First-principles data

## tetragonal K2IrCl4F2 (space group I4/mmm, no. 139)
DFT-r2SCAN results
minimum iridium–fluorine bond distance d_min: 1.93 Å
minimum iridium–chlorine bond distance d_min: 2.33 Å
minimum potassium–chlorine bond distance d_min: 3.30 Å

## orthorhombic YbZn2 (space group Imma, no. 74)
DFT-r2SCAN results
shortest Zn–Zn distance: 2.56 Å
minimum ytterbium–zinc bond distance d_min: 3.05 Å

## tetragonal Y2Al2Ge2C (space group I4/mmm, no. 139)
DFT-r2SCAN results
minimum aluminum–carbon bond distance d_min: 2.06 Å
minimum yttrium–carbon bond distance d_min: 2.39 Å
minimum aluminum–germanium bond distance d_min: 2.84 Å

## Sc4CoPt2Zn (space group R-3m)
DFT-r2SCAN results
minimum scandium–cobalt bond distance d_min: 2.76 Å
minimum scandium–platinum bond distance d_min: 2.78 Å
minimum scandium–zinc bond distance d_min: 2.85 Å

## Ag2Cu2Cl7 (space group P-1)
r2SCAN+U+rVV10 results
minimum copper–chlorine bond distance d_min: 2.28 Å
minimum silver–chlorine bond distance d_min: 2.47 Å

## Zr2MnZn16 (space group R3m)
DFT-r2SCAN results
shortest Zn–Zn distance: 2.47 Å
minimum manganese–zinc bond distance d_min: 2.62 Å
minimum zirconium–zinc bond distance d_min: 2.95 Å
minimum zirconium–manganese bond distance d_min: 3.00 Å

## rhombohedral ScTiN2 (space group R-3m, no. 166)
DFT-r2SCAN results
minimum titanium–nitrogen bond distance d_min: 2.14 Å
minimum scandium–nitrogen bond distance d_min: 2.22 Å

## Ba3Sr6Ag (space group P21/m)
DFT-r2SCAN results
minimum strontium–silver bond distance d_min: 3.35 Å
minimum barium–silver bond distance d_min: 3.48 Å
minimum barium–strontium bond distance d_min: 3.89 Å